BaZn3Si (space group R3m) / HSE06 hybrid DFT / unit cell volume (hexagonal axes, 15 atoms): 355.5 Å³ / volume per atom: 23.70 Å³